Computed values

La2Si4CN6 (space group #62) | HSE06 | ion-clamped dielectric constant: 5.41 | index of refraction: 2.33 | Δn: 0.064 | optical reflectivity at photon energies below Eg: 0.159 | clamped-ion polarisability: 22.9 Å³ per formula unit